Calculated properties

CaSn₂Bi₂ (P6₃/mmc)
functional: MACE-MPA-0 (machine-learned potential)
remark: doubtful: the cell is unstable against strain in DFT
c11: 33.26 GPa
c12: 21.07 GPa
c13: 26.14 GPa
c33: 44.42 GPa
c44: -1.21 GPa

RbNbO₃ (rubidium niobate) (R3m)
functional: r²SCAN
remark: doubtful: the cell is unstable against strain in DFT
c11: 203.0 GPa
c12: 64.49 GPa
c13: 33.55 GPa
c33: 205.1 GPa
c44: 24.16 GPa